Simulation summary

Compound	Symmetry	System	Theory	Surface ionization potential (IP) [eV]
InGaF6	R-3	(11-20) surface, 12.9 Å film	LDA	10.0
ScSbO4	P21212	(011) surface	r2SCAN	7.1
(110)-oriented tetragonal MgBeSe2 surface	I-42d, #122	film 8.0 angstroms in thickness	LDA	6.3
(100)-oriented monoclinic Tl2Ge2O7 surface	P2_1/c, #14	-	r2SCAN	7.7